Simulation summary

1. orthorhombic GaAlN₂ (Cmmm): SCAN0 unit cell volume (16 atoms) 178.2 Å³
2. monoclinic SnSi₄Ge₄C (Cm): r²SCAN volume of the conventional unit cell (20 atoms) 398.6 Å³
3. TaNbCo2SiGe (I-4): HSE cell volume V 352.4 Å³, number of formula units Z 4
4. cubic FeMn₃ (Pm-3m): GGA-PBEsol volume of the conventional unit cell 40.86 Å³, number of atoms in the cell 4
5. tetragonal Cu₃Pt₂Co₂ (I4mm): EAM (force field) cell volume 172.2 Å³, number of formula units Z 2
6. rhombohedral WTa₃B₃ (R3m): GGA-PBEsol volume of the unit cell (hexagonal axes) 266.7 Å³, number of atoms in the cell 21
7. HfAu2Zn (P4/mmm): r²SCAN cell volume V 69.60 Å³, number of formula units Z 1
8. monoclinic VTa₃O₁₀ (Pm): DFT-LDA conventional cell volume 182.1 Å³, number of formula units Z 1
9. VClBr3 (Pmn21): rev-vdW-DF2 conventional cell volume 319.9 Å³, number of atoms in the cell 10
10. trigonal Zr₂S₃Se (P3m1): PBE+D3(BJ) cell volume V 136.8 Å³, number of formula units Z 1, volume per atom 22.81 Å³
11. hexagonal Pt₅Ca (P6/mmm): PW91 cell volume V 111.1 Å³, number of atoms in the cell 6, volume per atom 18.52 Å³
12. hexagonal Nb₃Ta₂N₅ (P-6m2): SevenNet-l3i5 (machine-learned potential) unit cell volume 110.4 Å³, number of formula units Z 1